[r2SCAN+rVV10] Gd2Cl3 (C2/m): mean-field critical temperature = 286 K, Curie–Weiss temperature = -362 K; vs lab value: Curie-Weiss temperature -180 K
[DFT (r2SCAN)] Fe3Si4 (C2/m), (010) surface, ending in Fe3Si4 over Fe3Si4: vacuum work function = 4.6 eV